Compound, Symmetry, System, Functional, Remark, Result
Ca2TiIr4Si3, P-4m2, -, r²SCAN, -, heat of formation -1.0 eV atom⁻¹
hexagonal La₂O₃, P3̄m1, aluminum-nitrogen pair (Al_La–N_O), HSE, -, (+4/+2) transition level above the valence band 1.94 eV; (+4/+2) transition level below the conduction band 3.37 eV; (+2/-1) transition level above the valence band 2.30 eV; (+2/-1) transition level below the conduction band 3.00 eV
Mg2Pd3Sb, P-3m1, -1.2% biaxial strain in the (0001) plane, HSE, -, lowest zone-center optical phonon frequency (negative if imaginary) 69.75 cm⁻¹
VTa₂Se₄, C2/m, -, r²SCAN, -, net spin moment 0.0 μ_B/atom
La2Pt4Ga3Si, P-4m2, -, r²SCAN, -, plasma energy ħω_p 4.10 eV; rms Fermi velocity ⟨v_F²⟩^(1/2) 4.90 ×10⁵ m/s; ρ0λ product 14.7 ×10⁻¹⁶ Ω m²; minimum plasma energy ħω_p 2.32 eV; largest intraband plasma frequency 4.75 eV; figure of merit ρλ along the optimal transport axis 11.0 ×10⁻¹⁶ Ω m²
Be₂K₂PAs, P6̄m2, -, GGA-PBEsol, -, heat of formation -0.4 eV atom⁻¹
Mn₄WV₃, Pmmm, -, r²SCAN, -, elastic stiffness constant C11 209 GPa; elastic stiffness constant C12 58.1 GPa; elastic stiffness constant C13 54.5 GPa; elastic stiffness constant C22 215 GPa; elastic stiffness constant C23 38.5 GPa; elastic stiffness constant C33 211 GPa
GaAlZn₂Ag₂S₆, P1, -, GGA-PBEsol, -, shear sound speed (polycrystalline) 2.447 km/s; Debye temperature derived from elastic moduli 300.1 K
MgCrVP₂O₈F₂, P1̄, O 1s core level, r2SCAN+U, -, VBM-referenced binding energy (BE) 530.59 eV
Ba2(C3O3N3)(OCN), P-1, -, r²SCAN, -, vibrational frequency with the highest IR intensity 1429 cm⁻¹; band strength A of the most intense IR absorption 2328 km/mol; summed IR intensity ΣI_IR 9804 km/mol; largest ωLO among the polar modes 2267 cm⁻¹
WYN₃, P2₁/m, "tungsten-site vacancy (V_W), μi fixed by the host's decomposition phases", r2SCAN with HSE06 band edges, -, E_form (EF at midgap) 5.33 eV
Ti₄SiC₂O, P6₃/mmc, -, r²SCAN, -, "r2SCAN electron-phonon resistivity at 300 K in the lowest-resistivity direction 57.31 micro-ohm cm; maximum-to-minimum directional resistivity ratio from the r²SCAN functional 1.16; electron-phonon resistivity at 77 K in the Ziman approximation 4.49 micro-ohm cm; temperature coefficient of resistivity (TCR) due to electron-phonon scattering at 300 K, calculated with r2SCAN 0.454 % per K; Drude mean free time of electrons at 300 K from the r2SCAN functional 15.4 fs; Drude plasma frequency calculated with r2SCAN 2.24 eV"
Sn3Se4, R-3m, -, r2SCAN+rVV10, -, Sn 5s orbital occupancy per atom 1.7; band center ε_5s − EF of occupied Sn states -6.53 eV; Sn 5p orbital occupancy per atom 1.9; Se 4p orbital occupancy per atom 4.4; band center ε_4p − EF of occupied Se states -3.35 eV
SnMgN₂, Pna2₁, (320) face, r2SCAN+rVV10, may be polar, surface energy per unit area 2.1 J/m^2
o-MAX AlMo₂TiC₂, -, -, r²SCAN, -, Bader volume averaged over Ti sites 7.6 Å³; Bader volume averaged over Mo sites 15.5 Å³; Bader volume averaged over Al sites 13.1 Å³; Bader volume averaged over C sites 10.4 Å³
Fm-3m Ir(111) on P42/mnm NiF2(101), -, -, r2SCAN+rVV10 with HSE06 band edges, this method failed a lab check: a barrier's change between two metals on one substrate, n-type barrier height 3.04 eV; p-type barrier height 2.95 eV
GaTaHf₃Si, C2, -, r²SCAN, -, K0 156 GPa
cuprite Cu₂O, -, nitrogen-zinc pair (N_O–Zn_Cu), HSE, -, "binding energy of the complex ((N_O–Zn_Cu)× formed from N_O′ + Zn_Cu•, positive means attraction) 0.93 eV"
In₃Al₂ScN₆, P31m, -, GGA-PBEsol, doubtful, "average high-frequency dielectric constant 6.448; n_avg (long-wavelength limit, mean over directions) 2.539"
Zn₆La₂Ge₃, P6̄2m, -, HSE06 + SOC, -, intrinsic Seebeck coefficient at 300 K -35 uV/K; intrinsic Seebeck coefficient at 600 K -44 uV/K; intrinsic Seebeck coefficient at 900 K -35 uV/K
Mn₅Ba₆O₁₆, Cmce, -, "a search for hops corrected in HSE06 (with a learned potential, which alone relaxed some or all structures)", here with no correction for the supercell's size, Em(V_O) along the lowest-barrier path (HSE06) 0.49 eV
RbBrF₂, P6₃/mmc, -, r²SCAN, -, heat of formation -1.9 eV atom⁻¹
TaCoBa₂O₆, I4/mmm, -, r2SCAN+U shifted to the HSE06 gap, -, "ordinary index no at 589 nm (E ⊥ c) 2.29; n (E ∥ c, λ = 589 nm) 2.61"
Mn₂Ag₂GeS₆, C2/m, -, r²SCAN, -, convex hull distance ΔE_hull 61 meV/atom; cohesive energy per atom 3.60 eV atom⁻¹; volumetric mass density 4.57 g/cm3